DFT results

[r²SCAN] ZnMo2O7 in P21: magnetic moment = 0.00 μB/formula unit
[r²SCAN] Ge3MnMoNbZr3 in No. 31: magnetic moment = 0.00 μB/formula unit
[r²SCAN] L21 Fe2GaTi: magnetic moment = 3.71 μB/formula unit
[r²SCAN] Mg3GaN in Pm-3m: magnetic moment = 0.00 μB/formula unit
[r2SCAN+rVV10] GaI5Pb in No. 85: magnetic moment = 0.00 μB/formula unit
[revTPSS] FeGaMn6O2 in No. 225 (remark: another spin order may be lower): magnetic moment = 22.17 μB/formula unit
[r2SCAN+rVV10] BrIPa in No. 12: magnetic moment = 0.00 μB/formula unit
[r²SCAN] Co3H in No. 164: magnetic moment = 0.00 μB/formula unit
[r2SCAN+rVV10] SbTe2 in No. 164: magnetic moment = 0.00 μB/formula unit
[HSE] V4HO5 in C2: magnetic moment = 0.00 μB/formula unit
[HSE] BCLi in No. 194: magnetic moment = 0.00 μB/formula unit
[r²SCAN] As2MgO8Sn in No. 12: magnetic moment = 0.00 μB/formula unit
[r²SCAN] NbO2Ti in No. 166: magnetic moment = 0.13 μB/formula unit
[r²SCAN] Nb2PtTe4 in No. 12: magnetic moment = 0.00 μB/formula unit
[r²SCAN] Ba2LaReO6 in I4/m: magnetic moment = 0.00 μB/formula unit
[r2SCAN+rVV10] CsCrP2O2Se5 in P1: magnetic moment = 0.00 μB/formula unit
[r²SCAN] Co3FeTi2 in No. 164: magnetic moment = 6.61 μB/formula unit
[r2SCAN+rVV10] CaCd3O4 in No. 65: magnetic moment = 0.00 μB/formula unit
[r²SCAN] KCuZnTiS4 in Ama2: magnetic moment = 0.00 μB/formula unit
[GGA-PBEsol] Co6HfNbSc4 in No. 139 (remark: another spin order may be lower): magnetic moment = 2.68 μB/formula unit
[GGA-PBEsol] Li8LuScTe13Ti4 in No. 156 (remark: the magnetic order is undecided): magnetic moment = 2.02 μB/formula unit
[GGA-PBE] Hg4Pt in No. 229: magnetic moment = 0.00 μB/formula unit
[r²SCAN] Ca2Ge4Nb3 in No. 14: magnetic moment = 0.00 μB/formula unit
[HSE] Br3Cs2F2IRu in No. 42 (remark: another spin order may be lower): magnetic moment = 2.00 μB/formula unit